When tetragonal MnZnP (manganese zinc phosphide) in P4/nmm is calculated with r²SCAN+rVV10, the total magnetic moment is 0.00 μB/formula unit.
When orthorhombic Zn2HfTiN4 (zinc hafnium titanium nitride) in Pmn21 is calculated with HSE06, the total spin moment is 0.00 μB/formula unit.
When delta-Ni2Al3 is calculated with r2SCAN, the total magnetic moment is 0.00 μB/formula unit.
We ran r2SCAN on TiPt2 in Immm and found that its total magnetic moment per formula unit is 0.00 μB.